Q: What does r2SCAN+rVV10 give for the (140) surface of CoBrF (space group Pmn2₁) (remark: perhaps lowered by a distortion)?
A: The specific surface energy is 0.13 J/m².

Q: What does DFT (r2SCAN) give for Nb₂Ni₂Ir (space group P4/mbm)?
A: The reflectivity at 450 nm is 58 %, the reflectivity at 550 nm is 54 %, the reflectivity at 633 nm is 54 % and the reflectivity at 650 nm is 54 %.

Task: estimate the G0W0 with spin-orbit coupling result for CdSn₃Ta₂O₉ (space group Cm).
Answer: theoretical band gap 3.70 eV

Q: What does DFT (r2SCAN) give for FeCo8 (space group I4/mmm)?
A: The maximum local moment m_max is 2.95 Bohr magnetons, the Js is 2.07 T, the magnitude of the spin polarisation of the Fermi-level density of states is 60 % and the energy of the lowest non-ferromagnetic order relative to the ferromagnetic state is 175 meV per magnetic atom.

Q: What does hybrid DFT (HSE06) give for La₄PSe₃ (space group I4/mmm) (+0.75% biaxial strain in the (001) plane)?
A: The average DOS within approximately ±0.2 eV of the Fermi level is 0.393 states/eV per atom.

Q: What does hybrid DFT (HSE06) give for LaRh₂Si₂N (space group I4/mmm) (+4.5% biaxial strain in the (100) plane)?
A: The theoretical band gap is 0.00 eV.

Task: estimate the DFT (r2SCAN) result for Ba₆Ru₂ON₆ (space group R-3).
Answer: maximum spin moment within an atomic sphere 0.56 Bohr magnetons

Q: What does DFT (r2SCAN) give for Mg₆AgGa₅ (space group Cmmm)?
A: The reflectivity at 450 nm is 76 %, the reflectivity at 550 nm is 73 %, the reflectivity at 633 nm is 70 % and the reflectivity at 650 nm is 74 %.

Q: What does r2SCAN+rVV10 give for RaSn₂O₂(OH)₂ (space group P2₁/m)?
A: The cell volume per atom is 16.9 Å³ per atom.

Q: What does DFT (r2SCAN) give for Sr₈Mn₃N₈ (space group C2/m)?
A: The heat of formation is -0.85 eV per atom.

Q: What does SOGGA give for Hg₄O₂TeS (space group Cm)?
A: The average DOS within approximately ±0.4 eV of the Fermi level is 0.146 states/eV per atom.

Q: What does DFT (r2SCAN) give for NdZnSn (space group P6₃/mmc)?
A: The Nd 5d projected DOS at the Fermi level (states/eV per Nd atom) is 0.36, the Zn 3d projected DOS at the Fermi level (states/eV per Zn atom) is 0.005, the Sn 5s projected DOS at the Fermi level (states/eV per Sn atom) is 0.006 and the Sn 5p projected DOS at the Fermi level (states/eV per Sn atom) is 0.10.